compound  symmetry  case  functional  result
Y₂MgRh₅B₂  P4/mbm, #127  -  r²SCAN  CIELAB lightness 76; CIELAB a* (+ red, − green) 1; CIELAB yellow-blue coordinate b* 4; C* 4
TlCaBiCl₆  P-31c, #163  -  r2SCAN+rVV10  number of 6s electrons per thallium atom in filled states 2.0; VBM-referenced center of mass of the occupied Tl 6s partial DOS -2.86 eV; number of 6p electrons per thallium atom in filled states 0.7; number of 6s electrons per bismuth atom in filled states 2.0; VBM-referenced center of mass of the occupied Bi 6s partial DOS -9.15 eV; number of 6p electrons per bismuth atom in filled states 1.8
Tl3Si26  P3m1  -  r2SCAN+rVV10  mean atomic volume 21.2 A^3/atom
(110)-oriented MgPtCuIn surface  F-43m, #216  11.2 Å thick  r²SCAN  electron work function 4.20 eV